DFT results

At the DFT-HSE06 level, orthorhombic AuCuIn [Imma] shows a cell volume V of 234.5 Å³ and a number of formula units Z of 4.
According to r2SCAN+rVV10, monoclinic I₅InSi [C2/c] has a conventional cell volume of 2376 Å³, a number of atoms in the cell of 56 and a volume per atom of 42.43 Å³.
At the PBE+D3 level, Si2As2O [Cmc21] shows a volume of the conventional unit cell (20 atoms) of 401.0 Å³.
At the DFT-PBEsol level, tetragonal GaO₄Sr₂ [I4/mmm] shows a volume of the unit cell of 187.6 Å³, a number of atoms in the cell of 14 and a volume per atom of 13.40 Å³.
At the DFT-PBEsol level, Cs2CuBiI6 [P4/mmm] shows a volume of the unit cell of 411.5 Å³ and a number of formula units Z of 1.
At the DFT-r2SCAN level, Cs2PbS3 [C2/m] shows a unit cell volume of 917.0 Å³ and a number of atoms in the cell of 24.
At the DFT-PBEsol level, monoclinic ordered Zr₀.₂₅Ti₀.₇₅N [C2/m] shows a cell volume V of 159.3 Å³ and a number of atoms in the cell of 16.
At the DFT-PBEsol level, rhombohedral NiPt [R-3m] shows a unit cell volume (hexagonal axes, Z = 3) of 78.00 Å³.
At the PET-OMat-S (machine-learned potential) level, cubic IrSn₂ [Fm-3m] shows a unit cell volume (Z = 4) of 266.1 Å³.
According to DFT-r2SCAN, orthorhombic Ag₂BrCl₅Na₄ [Cmmm] has a cell volume of 537.7 Å³ and a number of formula units Z of 2.
At the SevenNet-l3i5 (machine-learned potential) level, tetragonal Au₂LaTiZn [I-4m2] shows a unit cell volume (Z = 2) of 215.2 Å³.
At the DFT-r2SCAN level, Sc2VAuN [P4/mmm] shows a cell volume (Z = 1) of 77.65 Å³.
According to MACE-MPA-0 (machine-learned potential), triclinic HfIn₄O₁₂Sn₂ [P1] has a unit cell volume (Z = 1) of 238.8 Å³.
According to DFT-r2SCAN, LBO (LBO) has a conventional cell volume (Z = 4) of 319.7 Å³.
According to MACE-MPA-0 (machine-learned potential), antiperovskite InNSc₃ has a unit cell volume of 89.65 Å³, a number of formula units Z of 1 and a volume per atom of 17.93 Å³.
At the PET-OMAD-S (machine-learned potential) level, Ru3Pd3Al5In [Cmm2] shows a cell volume V (Z = 2) of 337.8 Å³.
According to DFT-r2SCAN, monoclinic C₃Hf₈N₂ [C2/m] has a unit cell volume of 385.3 Å³ and a number of formula units Z of 2.
At the r2SCAN+rVV10 level, trigonal BiMnO₆Sb [P312] shows a unit cell volume (Z = 1) of 112.7 Å³ and a volume per atom of 12.52 Å³.
At the DFT-r2SCAN level, orthorhombic S₂Sc₄Si [Cmcm] shows a cell volume of 539.8 Å³ and a number of formula units Z of 4.
At the DFT-r2SCAN level, tetragonal AlMgPd₆ [P4/mmm] shows a conventional cell volume (Z = 1) of 118.7 Å³ and a volume per atom of 14.84 Å³.
At the EAM (force field) level, hexagonal Pd₅Pt [P-6m2] shows a unit-cell volume of 88.87 Å³, a number of atoms in the cell of 6 and a volume per atom of 14.81 Å³.
At the r2SCAN+rVV10 level, BiHg3I3 [P31m] shows a unit cell volume (Z = 1) of 250.5 Å³.
According to DFT-PBEsol, hexagonal As₂CoZr₂ [P6₃/mmc] has a volume of the unit cell (10 atoms) of 168.8 Å³ and a volume per atom of 16.88 Å³.
At the DFT (LDA) level, tetragonal CaGeH₂O₄ [I-42d] shows a volume of the conventional unit cell of 315.4 Å³, a number of formula units Z of 4 and a volume per atom of 9.857 Å³.
According to MACE-MPA-0 (machine-learned potential), orthorhombic Ag₃Cu₃Sn₂ [Pmm2] has a unit cell volume of 136.5 Å³ and a number of atoms in the cell of 8.
According to DFT-PBEsol, hexagonal BaClHS [P6₃mc] has a cell volume (Z = 2) of 199.3 Å³.
At the DFT-r2SCAN level, half-Heusler LiMgSb shows a volume of the conventional unit cell of 291.7 Å³ and a number of formula units Z of 4.
At the PET-OMAD-S (machine-learned potential) level, orthorhombic Mo₂Ti [Fmmm] shows a unit cell volume of 184.5 Å³ and a number of formula units Z of 4.
At the DFT-r2SCAN level, rhombohedral BiO₆Sr₂Ta [R-3] shows a unit-cell volume (hexagonal axes) of 444.5 Å³, a number of atoms in the cell of 30 and a volume per atom of 14.82 Å³.
At the DFT-r2SCAN level, orthorhombic BFeNi [Ima2] shows a cell volume V (12 atoms) of 106.7 Å³ and a volume per atom of 8.890 Å³.
At the MACE-MPA-0 (machine-learned potential) level, Hf6NbVN8 [P2/m] shows a conventional cell volume (Z = 1) of 180.3 Å³.
According to DFT-r2SCAN, Cs2SO3 [P-3m1] has a conventional cell volume of 283.6 Å³ and a number of formula units Z of 2.